Computed values

Crystal, Symmetry, Functional, Result
B5PAsSb3, R3m, DFT (PBEsol), unit-cell volume (hexagonal axes) 470.5 Å³; number of atoms in the cell 30
ZnHg4Se2Te3, I-4m2, MACE-MPA-0 (machine-learned potential), unit-cell volume 663.4 Å³; number of formula units Z 2
Sr2Ru4Ge2AsP, Amm2, MACE-MPA-0 (machine-learned potential), unit-cell volume (20 atoms) 389.6 Å³; volume per atom 19.48 Å³
barium nickel silicide (BaNi2Si2), Cmcm, DFT (r2SCAN), unit-cell volume (Z = 4) 394.6 Å³
intermetallic Ti2Ru3IrAl2, I-4m2, DFT (r2SCAN), unit-cell volume 221.8 Å³; number of atoms in the cell 16
Eu2Cu2SiGe, P-6m2, mBEEF, unit-cell volume (6 atoms) 127.0 Å³; volume per atom 21.17 Å³
zirconium carbide (Zr3C2), P6_3/mmc, DFT (PBEsol), unit-cell volume 154.7 Å³; number of atoms in the cell 10; volume per atom 15.47 Å³
gold molybdenum oxide (Au2MoO4), I4_1/amd, DFT (PBE), unit-cell volume (Z = 4) 593.3 Å³
AgCu7, Fm-3m, GFN1-xTB (tight binding), unit-cell volume (Z = 4) 466.1 Å³; volume per atom 14.56 Å³
YZr3MoTc7, P3m1, DFT (r2SCAN), unit-cell volume (Z = 1) 209.9 Å³
PbAlBHfSe6, R3, SCAN+rVV10, unit-cell volume (hexagonal axes) 756.7 Å³; number of atoms in the cell 30
magnesium copper gallium sulfide (Mg2CuGaS4), I-42m, BEEF-vdW, unit-cell volume 341.3 Å³; number of formula units Z 2; volume per atom 21.33 Å³
PbF2, Fm-3m, DFT (PBE), unit-cell volume (12 atoms) 215.3 Å³
SnZnSi2O6, C2/c, DFT (PBEsol), unit-cell volume (40 atoms) 536.0 Å³
intermetallic CoNiSn, P-62m, DFT (r2SCAN), unit-cell volume (Z = 3) 123.6 Å³
intermetallic Nb3Ga, Pmmn, PET-OMAD-S (machine-learned potential), unit-cell volume (Z = 2) 135.6 Å³
thallium tin antimonide (TlSn2Sb), P4/mmm, r²SCAN+rVV10, unit-cell volume 111.3 Å³; number of formula units Z 1; volume per atom 27.83 Å³
NbV3Mo2Si2, Pmm2, DFT (PBEsol), unit-cell volume 110.4 Å³; number of atoms in the cell 8; volume per atom 13.80 Å³
Zn3CS, P3m1, DFT (PBE), unit-cell volume (Z = 1) 72.71 Å³
intermetallic Sc2CuGa3, P3m1, DFT (LDA), unit-cell volume 97.53 Å³; number of formula units Z 1; volume per atom 16.26 Å³
magnesium zinc oxide (Mg2ZnO3), P-3m1, DFT (LDA), unit-cell volume (Z = 1) 55.95 Å³
Cu2HgGeSe3S, Cm, hybrid DFT (HSE06), unit-cell volume 361.4 Å³; number of atoms in the cell 16
rubidium tin arsenide (RbSnAs), R3m, DFT (r2SCAN), "unit-cell volume (hexagonal axes, Z = 3) 305.4 Å³"
intermetallic Ir5CoAl4, P4/mmm, SOGGA11, unit-cell volume 135.7 Å³; number of formula units Z 1